## TiO2-II [Pbcn]
DFT-r2SCAN results
volume of the conventional unit cell (Z = 4): 122.6 Å³

## AlO6RuSr2 [Fm-3m]
DFT-r2SCAN results
volume of the conventional unit cell (40 atoms): 455.6 Å³
volume per atom: 11.39 Å³

## layered LiO2Rh
DFT-PBE results
volume of the conventional unit cell (hexagonal axes): 116.2 Å³
number of formula units Z: 3

## BiO3Sc [P21/c]
DFT-r2SCAN results
volume of the conventional unit cell (Z = 4): 280.1 Å³
volume per atom: 14.00 Å³

## F18Pb3Ti4 [R-3]
DFT-r2SCAN results
volume of the conventional unit cell (hexagonal axes): 1140 Å³
number of atoms in the cell: 75

## Ba2ClInO3 [P4/nmm]
DFT-r2SCAN results
volume of the conventional unit cell (14 atoms): 270.6 Å³

## rhombohedral perovskite LAO
PBEsol+D3(BJ) results
volume of the conventional unit cell (hexagonal axes, Z = 6): 318.1 Å³

## MgSb2 [I4/mcm]
DFT-PBEsol results
volume of the conventional unit cell: 295.9 Å³
number of formula units Z: 4

## Nb3ScSe6 [P6322]
r2SCAN+rVV10 results
volume of the conventional unit cell (Z = 2): 423.2 Å³

## Al3Co4Mn [R-3m]
DFT-r2SCAN results
volume of the conventional unit cell (hexagonal axes, Z = 3): 273.8 Å³
volume per atom: 11.41 Å³

## S3Se2Y6 [R-3m]
DFT-r2SCAN results
volume of the conventional unit cell (hexagonal axes, Z = 3): 777.5 Å³

## BaSrIrGa [R3m]
r2SCAN+rVV10 results
volume of the conventional unit cell (hexagonal axes, Z = 3): 411.7 Å³

## hexagonal Laves phase TaV2
DFT-PBEsol results
volume of the conventional unit cell: 175.3 Å³
number of atoms in the cell: 12

## MgY7 [Fm-3m]
DFT-r2SCAN results
volume of the conventional unit cell (32 atoms): 1026 Å³
volume per atom: 32.05 Å³

## ScGaO3 [R3c]
PET-OMAD-S (machine-learned potential) results
volume of the conventional unit cell (hexagonal axes): 317.7 Å³
number of formula units Z: 6

## Sr2OsH6 [Fm-3m]
r2SCAN+D3 results
volume of the conventional unit cell: 433.8 Å³
number of formula units Z: 4
volume per atom: 12.05 Å³